## Co3Zn2O8 [P63mc], neutral Zn_{Co} center, supercell size: 26 atoms
DFT (r2SCAN) results
computed E_gap (HOMO-LUMO): 0.052 eV

## In3P2Sb [P3m1]
r2SCANh results
computed E_gap (HOMO-LUMO): 0.199 eV

## half-Heusler ScAuSn [F-43m], Cd substituting for Au, 1 in 16
DFT-PBE results
computed E_gap (HOMO-LUMO): 0.000 eV

## Lu3Sc2N5 [R-3m], O_{N} center (site 1 of 3), 20% O substitution
r2SCAN+rVV10 results
computed E_gap (HOMO-LUMO): 0.000 eV

## In2GaAlO6 [P-6m2], P_{O} center (next to 3 Ga), 16.7% P substitution
DFT-PBE results
computed E_gap (HOMO-LUMO): 0.000 eV

## TiSn3S6Se2 [Cm], As_{S} center (site 4 of 4), 1/12 substitution
DFT-PBEsol results
computed E_gap (HOMO-LUMO): 0.000 eV

## Hg2ZnSeTe2 [Imm2], neutral Se_{Hg} center (next to 4 Te), supercell size: 30 atoms
DFT-PBEsol results
computed E_gap (HOMO-LUMO): 0.181 eV

## BiSb3SeTe5 [P1], Br_{Te} center (next to 1 Bi and 5 Sb), 1/15 substitution
DFT-PBEsol results
computed E_gap (HOMO-LUMO): 0.000 eV

## WMoSe2Te2 [P-6m2], P_{Se} center, 25% P substitution
DFT-PBEsol results
computed E_gap (HOMO-LUMO): 0.000 eV

## Mg5ZnO6 [C2/m], neutral v_{Mg} center (site 3 of 3), supercell size: 24 atoms
PBE0 results
computed E_gap (HOMO-LUMO): 0.000 eV
total spin magnetic moment of the cell: 2 μB
maximum spin magnetic moment on a single atom: 0.265 μB

## WMoS3Te [P3m1], neutral Te vacancy (site 2 of 2), 36-atom cell
hybrid DFT (HSE06) results
computed E_gap (HOMO-LUMO): 0.075 eV

## SnSi5Ge6 [P3m1], In_{Sn} center, 1/4 substitution
hybrid DFT (HSE06) results
computed E_gap (HOMO-LUMO): 0.000 eV

## GaAlN2 [P3m1], neutral v_{Ga} center (site 2 of 2), supercell size: 32 atoms
HSEsol results
computed E_gap (HOMO-LUMO): 0.826 eV
total spin magnetic moment of the cell: 3 μB
maximum spin magnetic moment on a single atom: 0.509 μB

## boron phosphide, O_{P} center in a sheet, 1/16 substitution
DFT (r2SCAN) results
computed E_gap (HOMO-LUMO): 0.199 eV

## HZO [Pc], F_{O} center (site 4 of 4), 12.5% F substitution
DFT (r2SCAN) results
computed E_gap (HOMO-LUMO): 0.112 eV

## SnPtS3Se [P3m1], As substituting for Se, under -0.8% of biaxial strain in the (0001) plane (on the ordered crystal's own axes), 1 in 4
hybrid DFT (HSE06) results
computed E_gap (HOMO-LUMO): 0.000 eV

## Al2CTe [R3m], neutral v_{Al} center (4-fold site), supercell size: 28 atoms
MS2 results
remark: doubtful: the moment doesn't fit the electron count, so bands are partly filled on this k-mesh
computed E_gap (HOMO-LUMO): 0.000 eV

## Mg2GeSiO6 [R3], Ga_{Si} center, 1/4 substitution
B3LYP results
computed E_gap (HOMO-LUMO): 0.000 eV
total spin magnetic moment of the cell: 1 μB
maximum spin magnetic moment on a single atom: 0.098 μB

## In3Ga3Al2N8 [Cm], Hg_{Al} center (site 1 of 2), 1/4 substitution
DFT-PBE results
computed E_gap (HOMO-LUMO): 0.000 eV

## Si2GeSn [P-4m2], Bi_{Ge} center, 1/8 substitution
DFT-PBEsol results
computed E_gap (HOMO-LUMO): 0.000 eV

## In3Ga2P3As2 [Cm], Sn_{In} center (site 2 of 3), 1/9 substitution
DFT-PBEsol results
computed E_gap (HOMO-LUMO): 0.000 eV

## Pb2Sn2S3Se [R3m], As_{S} center (next to 6 Sn), 1/12 substitution
DFT (LDA) results
computed E_gap (HOMO-LUMO): 0.000 eV

## silicon-III, neutral v_{Si} center, supercell size: 32 atoms
DFT (r2SCAN) results
computed E_gap (HOMO-LUMO): 0.000 eV

## SiSn [P-6m2], Pb_{Sn} center, 25% Pb substitution
DFT-PBEsol results
computed E_gap (HOMO-LUMO): 0.000 eV